DFT results

BaYCuS3 (barium yttrium copper sulfide) (Cmcm), (011)-oriented surface, terminated by Cu over S, from the bulk band edges; r²SCAN; conduction band minimum below the vacuum level: 3.9 eV
MgO2 (magnesium peroxide) (Pa-3), (210)-oriented surface, terminated by O over Mg, from the bulk band edges; r²SCAN; conduction band minimum below the vacuum level: 1.5 eV
Hf7ZrO16 (P-1), (001) surface, ending in 2 O over 2 Hf, 2 O, 2 O, 2 Hf, 2 O, 2 O and 2 Hf, from the bulk band edges; r²SCAN; conduction band minimum below the vacuum level: 2.4 eV
Na2Pd3O4 (sodium palladium oxide) (Immm), (001)-oriented surface, terminated by Na over 2 O, from the bulk band edges; HSE (remark: The ionisation energy lies outside the usual range, so it may be wrong); conduction band minimum below the vacuum level: 0.3 eV
Cd4TeSe3 (P-43m), (110) surface, ending in Cd2TeSe over Cd2Se2, from the bulk band edges; r2SCAN+rVV10; conduction band minimum below the vacuum level: 4.9 eV
α-PbCl2-type manganese difluoride(001), 10.3 Å thin film; HSE (remark: not the ground state; doubtful: the cells may differ in a second way, such as a distortion that only some of them made, so their differences needn't come from the stated change); conduction band minimum below the vacuum level: 3.1 eV
SrP2 (P21/c), (001) surface, ending in half a plane of Sr over P, from the bulk band edges; HSE; conduction band minimum below the vacuum level: 2.5 eV
AgCrF7 (silver chromium fluoride) (Pnma), (010)-oriented surface, terminated by 2 F over AgCrF3, from the bulk band edges; HSE; conduction band minimum below the vacuum level: 7.3 eV
BiVO4 (Pbcn), (001) surface, ending in O over O and BiV, from the bulk band edges; r²SCAN; conduction band minimum below the vacuum level: 4.9 eV
Ag2In2TeS3 (C2), (20-1) surface, ending in Ag over S, from the bulk band edges; r2SCAN+rVV10; conduction band minimum below the vacuum level: 5.0 eV
CdZn2Te3 (cadmium zinc telluride) (Cc), (33-1)-oriented surface, terminated by CdZn2Te3 over CdZn2Te3, from the bulk band edges; HSE; conduction band minimum below the vacuum level: 3.6 eV
C12H24Br2FeN24O6(101) (P-1), terminated by H over HBr (out of HNBr), C, CH, 2 N (out of HN2), 3 N (out of 4 N) and N, from the bulk band edges; HSE; conduction band minimum below the vacuum level: 4.1 eV
SbO(PO4) (C2/c), (001) surface, ending in half a plane of Sb over O, from the bulk band edges; r²SCAN; conduction band minimum below the vacuum level: 4.2 eV
CaB3O3(OH)5·H2O(010) (P-1), terminated by H over O2H, from the bulk band edges; r2SCAN+rVV10; conduction band minimum below the vacuum level: 1.1 eV
InGa3Se3S, neutral Ga antisite on the In site (GaIn) in a sheet, cell size N_atoms = 32; HSE; conduction band minimum below the vacuum level: 3.8 eV
AlVSbO6(100) (P4_2nm), terminated by 3 O over AlVSb, from the bulk band edges; HSE; conduction band minimum below the vacuum level: 5.5 eV
SrMnSeO6 (P312), (0001) surface, ending in half a plane of Sr over 3 O, from the bulk band edges; r2SCAN+U; conduction band minimum below the vacuum level: 1.0 eV
C2H2AgClN2S2(001) (P2_12_12_1), terminated by H over N, from the bulk band edges; HSE; conduction band minimum below the vacuum level: 3.1 eV
CsRb2SiF7 (P4/mbm), (210) surface, ending in Rb over CsF (out of CsSiF), F, 2 F, Si (out of CsSiF) and 2 F, from the bulk band edges; r²SCAN; conduction band minimum below the vacuum level: -0.7 eV
hexagonal YH3O3 (P63/m), (0001) surface, 3.5 Å film; vdW-DF3-opt1; conduction band minimum below the vacuum level: 1.7 eV
Sr2NBr (strontium nitride bromide) (R-3m), (10-11)-oriented surface, terminated by a half layer of Br over Sr, from the bulk band edges; r²SCAN; conduction band minimum below the vacuum level: 1.2 eV
LuCu2O4 (I41/a), (101) surface, ending in O over O and 3 Cu, from the bulk band edges; HSE; conduction band minimum below the vacuum level: 6.6 eV
CoAsO4 (C2/m), sheet, 4 layers; r2SCAN+D3(BJ); conduction band minimum below the vacuum level: 5.8 eV
Cu2Te2O5Cl2(001) (P-4), terminated by Cu2O2 over 2 Cl, from the bulk band edges; HSE; conduction band minimum below the vacuum level: 4.5 eV
Cd3Zn2S3Se2(100) (Imm2), 4.0 Å thin film; r2SCAN+rVV10; conduction band minimum below the vacuum level: 3.5 eV
MnInGaF6 (manganese indium gallium fluoride) (P312), (2-1-14)-oriented surface, terminated by 2 F (out of MnInGaF4) over F, MnInGaF2 (out of MnInGaF4) and F, from the bulk band edges; r2SCAN+U; conduction band minimum below the vacuum level: 3.0 eV
Cu2Fe2Ge4O13 (P21/m), (100) surface, ending in O over half a plane of Ge, 2 O, half a plane of Ge, half a plane of Ge and Ge, from the bulk band edges; r2SCAN+U; conduction band minimum below the vacuum level: 5.3 eV
SmTiO3 (samarium titanium oxide) (Pnma), (001)-oriented surface, terminated by 2 O over O, from the bulk band edges; r2SCAN+U (remark: 4f levels left out); conduction band minimum below the vacuum level: 2.2 eV
VO2 (vanadium dioxide) (Pca2_1), (100)-oriented surface, terminated by O over O and V, from the bulk band edges; r2SCAN+U; conduction band minimum below the vacuum level: 6.9 eV
Sr2PbO4 (strontium orthoplumbate) (Pbam), (010)-oriented surface, terminated by O over Sr, from the bulk band edges; r²SCAN; conduction band minimum below the vacuum level: 2.7 eV
Ca2Bi2O5 (calcium bismuth oxide) (P-1), (100)-oriented surface, terminated by Bi over O, from the bulk band edges; r²SCAN; conduction band minimum below the vacuum level: 1.5 eV
Ba2Cu2O3 (barium copper oxide) (C2/m), (001)-oriented surface, terminated by O over Ba, from the bulk band edges; r²SCAN (remark: The ionisation energy lies outside the usual range, so it may be wrong); conduction band minimum below the vacuum level: -0.9 eV